r2SCAN+rVV10 gives tetragonal Ag6TaVS8 (space group P-4m2) an energy spacing of the two uppermost valence bands of 0.00 eV.
r2SCAN predicts that Co3InSnS2 (space group R-3m) (at 300 K) has a median free path of the heat carriers of 13 nm, a median group speed of heat-conducting phonon modes of 2.3 km/s and a median lifetime of heat-carrying phonons of 6.0 ps.
HSE06 predicts that BiZnO2F (space group P21/m) has a calculated smallest direct band-gap energy Eg,dir of 4.69 eV, a calculated SOC-corrected band gap of 4.23 eV and a calculated smallest same-k valence-to-conduction gap with SOC of 4.46 eV.
r2SCAN gives neutral V_Sc in rhombohedral Sc2(SO4)3 (space group R-3c) (Sc-rich limit) an energy of formation of 16.1 eV.
HISS gives orthorhombic CdSnPAs (space group I212121) (+2% biaxial strain in (100), no Poisson relaxation) a calculated band gap Eg of 0.9 eV.
r2SCAN gives rhombohedral Ba9Y2Si6O24 (space group R-3) a formation enthalpy of -3.3 eV atom⁻¹.
r2SCAN+rVV10 predicts that monoclinic Na3SbO4(0 1 1) surface (space group P2/c) has a surface energy γ of 0.9 J m⁻².
r2SCAN gives tetragonal CaSc2Pd3 (space group P4/mmm) (remark: metallic, and in good metals electrons carry most of the heat) an electronic contribution to the thermal conductivity at 300 K (Wiedemann–Franz law) of 70 W m⁻¹ K⁻¹, a B/G of 2.73, a vl of 4.49 km/s, a transverse sound velocity of 2.23 km/s, an average sound velocity of 2.50 km/s, a characteristic Debye temperature Θ of 278 K and a minimum phonon thermal conductivity of 0.70 W m⁻¹ K⁻¹.
r2SCAN gives hexagonal SrLaIn (space group P63/mmc) an ε″ (interband, 3 eV) of 9.6 and an ε″ (interband, 5 eV) of 7.7.
r2SCAN predicts that tetragonal Ti2Rh (space group I4/mmm) has a high-energy cut-off of the phonon spectrum of 44 meV.
PBEsol+SOC gives tetragonal MoCo3 (space group I4/mmm) a magnetic moment of 0.4 Bohr magnetons per atom.
rev-vdW-DF2 predicts that monoclinic Ta3MoS8 (space group Cm) has a density of 6.55 g/cm3, an energy relative to competing phases of 8 meV/atom and a N(EF) of 0.60 per eV per atom.
In the lab, Lu5Ge3 (P63/mcm) shows a = 8.24, c = 6.17 Å (hexagonal). r2SCAN+D3 predicts that hexagonal Lu5Ge3 (space group P63/mcm) has an a-axis length of 8.206 Å and a c lattice constant of 6.145 Å.
As measured, unstrained HgS (α (cinnabar, hexagonal), P3121) has a band gap of 2.0 eV. rev-vdW-DF2 gives cinnabar (HgS) (space group P3221) (+0.75% strain applied along the [0001] axis) a calculated lowest direct bandgap of 1.261 eV.
r2SCAN+rVV10 gives triclinic C6H8Na2O11S2 (space group P-1) a pressure coefficient of the band gap dE_g/dP of -21.1 meV/GPa, a calculated volume deformation potential of the band gap aV of 0.54 eV, a calculated direct band gap deformation potential ∂Eg,dir/∂ln V of 0.92 eV and a bulk modulus of elasticity of 25.4 GPa.
PBEsol predicts that orthorhombic RuRhAl4 (space group Cmmm) (remark: doubtful: it relaxed to a cell whose proportions differ from the given one's by over 8%) has an atomic volume of 14 A^3/atom.
r2SCAN gives Ti 2p core-level photoemission in cubic TiTa3N4 (space group Pm-3m) (reference: titanium, in space group 194) a binding energy below the Fermi energy of 454.56 eV, a binding energy shift ΔEB of 0.76 eV, an initial-state CLS of 1.09 eV and a final-state screening contribution to the chemical shift of -0.33 eV.
r2SCAN gives rhombohedral MnSnS2 (space group R-3m) a DOS-weighted average of E − EF over occupied S 3p states of -3.78 eV.
r2SCAN predicts that orthorhombic CuCrGeS4 (space group Imma) (T/K = 600) has a 100 × F_cubic/F_harmonic at classical thermal displacements of 24, a percentage share of four-phonon interactions in the scattering of heat-conducting phonons of 12 and a percentage of κ_lat carried by phonon coherences of 7.
HSE06+SOC predicts that p-type transport in orthorhombic Ba3GeS5 (space group Pnma) has an absolute Seebeck coefficient S(T = 300 K) at doping level N = 1e+18 cm⁻³ of 605 μV/K, an absolute Seebeck coefficient S(T = 300 K) at doping level N = 1e+19 cm⁻³ of 408 μV/K, an absolute Seebeck coefficient S(T = 300 K) at doping level N = 1e+20 cm⁻³ of 227 μV/K and an absolute Seebeck coefficient S(T = 300 K) at doping level N = 1e+21 cm⁻³ of 90 μV/K.
r2SCAN+rVV10 with HSE06 band edges predicts that F_Te in chalcopyrite AgGaTe2 has a charge-state transition level (+1/−1) referenced to the VBM of 0.60 eV and a charge-state transition level (+1/−1) under the CBM of 0.65 eV.
r2SCAN predicts that monoclinic MgZnS2 (space group Cm) (T/K = 300) has a median free path of the heat carriers of 130 nm, a median group speed of heat-conducting phonon modes of 3.0 km/s and a median lifetime of heat-carrying phonons of 42 ps.
r2SCAN+U predicts that monoclinic NiSeO3·2H2O (space group P21/c) (T/K = 300) has a 100 × F_cubic/F_harmonic at classical thermal displacements of 18.
r2SCAN gives orthorhombic MgIrO4 (space group Pnc2) (T/K = 600) a 100 × F_cubic/F_harmonic at classical thermal displacements of 20, a percentage share of four-phonon interactions in the scattering of heat-conducting phonons of 6 and a percentage of κ_lat carried by phonon coherences of 4.